Calculated properties

Crystal; Theory; Remark; Result
Pnma PdSi(011) on P6322 CaTa4O11(11-22); r2SCAN+rVV10; this method failed a lab check: work of separation; work of separation 1.21 J/m²
hexagonal Zr5Si3(10-10) on orthorhombic MoO3(100); r2SCAN+rVV10; this method failed a lab check: work of separation; work of separation 3.76 J/m²
Pm-3n V3Sn(110) on Im-3m W(110), fit 2; r2SCAN+rVV10; -; "work of separation 6.01 J/m²; shortest distance across 2.51 Å; contact potential -1.17 eV"
Im-3m V(110) on I4/mmm Pr2O2Te(103); r2SCAN+rVV10; this method failed a lab check: work of separation; work of separation 2.07 J/m²
orthorhombic FeSe2(101) on hexagonal InGaO3(11-20); r2SCAN+rVV10; -; "work of separation 0.82 J/m²; shortest distance across 2.33 Å; interface dipole -0.18 eV"
orthorhombic AgCuS(010) on rhombohedral NaErS2(10-14); r2SCAN+rVV10; -; "work of separation 0.49 J/m²; shortest distance across 2.82 Å; interface dipole -0.25 eV"
Na(110)/NbB(111); r2SCAN+rVV10; -; "work of separation 1.30 J/m²; work of adhesion (at most twice the metal's surface energy) 0.53 J/m²; contact angle 0 degrees; spacing 2.35 Å"
orthorhombic Nb2B3(010) on cubic Cu(111), lattice match 3; r2SCAN+rVV10; -; "work of separation 3.65 J/m²; shortest distance across 2.49 Å; contact potential -0.676 eV"